First-principles data

Mo2SbS2 in P21/m | the RPA on the bulk modulus (on r2SCAN's orbitals) | bulk modulus in the random-phase approximation 96.4 GPa